| Crystal | Space group | System | Method | Remark | Result |
|---|---|---|---|---|---|
| W2MoTe2S4 | #187 | - | r²SCAN+rVV10 | - | mean Bader basin volume (W) 13.3 Å³; mean Bader basin volume (Mo) 15.0 Å³; mean Bader basin volume (Te) 26.9 Å³; mean Bader basin volume (S) 23.3 Å³ |
| CaV2O6 | Pbcn | - | r2SCAN meta-GGA | - | density 3.89 g/cm³; energy above competing phases 10 meV/atom; cohesive energy 5.97 eV/atom |
| TiOs/6H-SiC(000-1) | - | - | r2SCAN meta-GGA | - | interface energy 3.04 J/m² |
| Sc5Ag4Zn | #123 | -4.5% uniaxial strain along [110] | r²SCAN+SOC | - | calculated band gap 0.0 eV |
| Ca2Zn7Ga | #115 | - | r2SCAN meta-GGA | - | field gradient Vzz (Ca) 1.00 ×10²¹ V/m²; field gradient's asymmetry (Ca) 0.33; quadrupole coupling size (Ca) 0.989 MHz; highest NQR line (Ca) 0.210 MHz; field gradient Vzz (Ga) -2.88 ×10²¹ V/m²; field gradient's asymmetry (Ga) 0.00 |
| Mg2Cd4Se4TeS | #8 | - | PET-OMat-S (machine-learned potential) | - | volume 29 Å³ per atom |
| AmO2F2 | #166 | - | r²SCAN+rVV10 | - | electron mass (in the ab plane) 7.5 m_e |
| Mo2GaC | #187 | +1.5% shear strain between [1-100] and [11-20] | MS0 | doubtful: the average over energy may be far from the value at the Fermi level itself, and can even change the other way | density of states within about 0.2 eV of the Fermi level 0.538 states/eV per atom |
| W8Mo | #139 | - | r2SCAN meta-GGA | - | formation energy 0.0 eV per atom |
| MgHg3ZnTe5 | #160 | +2.4% uniaxial strain along [11-20] | MACE-MPA-0 (machine-learned potential) | - | lowest optical phonon at the zone centre (negative if imaginary) 18.86 cm⁻¹ |
| Ti4Ru7Sb6 | Im-3m | - | r2SCAN meta-GGA | - | permittivity at 633 nm (ε1) 14; permittivity at 633 nm (ε2) 25 |
| In4As3P | #25 | sodium in an interstitial position (Na_i) | a hydrogen-like model (on r²SCAN+rVV10's band mass) | a hydrogen-like estimate | defect's donor level, below the conduction-band bottom 0.00 eV; defect's deepest level, from the nearer band edge 0.00 eV |
| Na2InAcI6 | #146 | - | r²SCAN+rVV10 | - | energy above hull 71 meV/atom; cohesive energy 3.11 eV/atom; density 4.48 g/cm³; formation energy with spin-orbit coupling -1.344 eV/atom |
| CuNb2Te4 | P3m1 | - | r²SCAN+rVV10 | - | volume 25 Å³ per atom |
| AuSeO3 | P-1 | - | r²SCAN+rVV10 | - | mean Bader charge (Au) 0.89 e; mean Bader charge (Se) 2.10 e; mean Bader charge (O) -1.00 e |
| C2H6N4Se2 | #14 | at 4.5 GPa | rVV10 | - | electron effective mass 1.63 electron masses |
| V4MoSe10 | #160 | - | r²SCAN+rVV10 | - | electron density of states mass 5.4 m_e; effective density of conduction states at 300 K 3.1e+20 per cm³; distance to the next conduction band of its spin 0.01 eV; distance to the conduction bottom of the other spin 0.01 eV; hole mass 1.8 m_e; hole density of states mass 1.3 m_e |
| Zr3O | #155 | - | r2SCAN meta-GGA | - | thermal pressure at 300 K (a) 2.8 MPa/K; thermal pressure at 300 K (b) 2.8 MPa/K; thermal pressure at 300 K (c) 3.2 MPa/K |
| MgRhSn2 | Cmcm | - | r2SCAN meta-GGA | - | volume 20 Å³ per atom |
| Tb2MgGe2 | #127 | - | r2SCAN meta-GGA | - | shear modulus 61.4 GPa; Young's modulus 146 GPa; Poisson ratio 0.19; density 7.21 g/cm³; hydrostatic bulk modulus 78.7 GPa; universal anisotropy index 0.42 |
| NiCuAs2 | #164 | - | HSE06 hybrid DFT | - | lowest optical phonon at the zone centre (negative if imaginary) 94.86 cm⁻¹ |
| Tb2ErTm3 | #15 | - | r2SCAN meta-GGA | - | density 8.84 g/cm³ |
| Sr2NiO3Cl | #129 | - | r²SCAN+U | - | site moments (Ni) 1.20 μB |
| Cs2ReBr5F | #107 | - | r²SCAN+rVV10 | - | energy above hull 32 meV/atom; cohesive energy 3.49 eV/atom; density 4.94 g/cm³; formation energy with spin-orbit coupling -1.495 eV/atom |
| MgVO3 | #63 | - | r²SCAN+DMFT at 600 K with no U on the anions | - | reflectance at 633 nm by DMFT 11 % |
| YNi3Al9 | #155 | neutral nickel vacancy (VNi), Ni-rich | r2SCAN meta-GGA | - | formation energy 2.9 eV |
| Hf2V3Si | #194 | - | r2SCAN meta-GGA | - | magnetic moment 0.2 μB per atom |
| SrGa4Sn4 | #137 | - | r2SCAN meta-GGA | - | nearest neighbours (Ga–Ga) 2.61 Å; nearest neighbours (Ga–Sn) 2.93 Å; nearest neighbours (Sr–Ga) 3.41 Å |
| Sr3IrC4 | C2/m | - | r2SCAN meta-GGA | - | states at the Fermi level per eV per atom of its element (Sr 4d) 0.35; states at the Fermi level per eV per atom of its element (Ir 5d) 0.15; states at the Fermi level per eV per atom of its element (C 2p) 0.20 |
| Ca2GaSi | P21/m | - | r2SCAN meta-GGA | - | colour CIELAB (L*) 72; colour CIELAB (a*) 0.00; colour CIELAB (b*) 4; colour CIELAB (C*) 4 |
| Sr2Pt3SnGe4 | #115 | - | r2SCAN meta-GGA | - | formation energy -0.7 eV per atom |
| BiZnO3 | #146 | p-type conduction | r²SCAN+SOC | The undoped crystal's own electrons and holes change the coefficient by 10 μV/K or more up to 10¹⁸ per cm³ at 600 K and up to 10¹⁹ at 900 K, and the second set's often at heavier doping and lower temperature too. Those values, of which some even have their sign reversed, hang on the gap, and on giving electrons and holes the same relaxation time. r2SCAN usually makes a gap too narrow. HSE06 gives these bands a gap of 1.46 eV | Seebeck coefficient at 600 K (doping 1e+18 per cm³) 706 μV/K; Seebeck coefficient at 600 K (doping 1e+19 per cm³) 575 μV/K; Seebeck coefficient at 600 K (doping 1e+20 per cm³) 377 μV/K; Seebeck coefficient at 600 K (doping 1e+21 per cm³) 179 μV/K |